First-principles data

PET-MAD-S 1.6+D3(BJ) (machine-learned potential) run on rhombohedral aluminum gallium tungsten oxide Al3Ga3WO12 (R3, No. 146) finished: cell volume (hexagonal axes) = 537.8 Å³, number of formula units Z = 3
PBE run on delta′-NbN (P6_3/mmc, No. 194) finished: cell volume = 42.60 Å³, number of atoms in the cell = 4, volume per atom = 10.65 Å³
PET-OMat-S+D3(BJ) (machine-learned potential) run on CaI2 (Pnnm) finished: cell volume (Z = 2) = 239.0 Å³
HSE06 run on D1a WNi4 finished: cell volume (10 atoms) = 113.0 Å³
rev-vdW-DF2 run on trigonal Sn3Ge8Pb (P3m1, No. 156) finished: cell volume = 346.3 Å³, number of atoms in the cell = 12
BEEF-vdW run on tetragonal titanium tungsten silicide TiW5Si4 (P4/mmm, No. 123) finished: cell volume = 147.0 Å³, number of formula units Z = 1, volume per atom = 14.70 Å³
PBEsol run on tetragonal Pd2SSe (P-4m2, No. 115) finished: cell volume = 79.31 Å³, number of formula units Z = 1, volume per atom = 19.83 Å³
PBEsol run on tetragonal copper indium aluminum telluride CuIn4AlTe8 (P-42m, No. 111) finished: cell volume = 460.9 Å³, number of atoms in the cell = 14, volume per atom = 32.92 Å³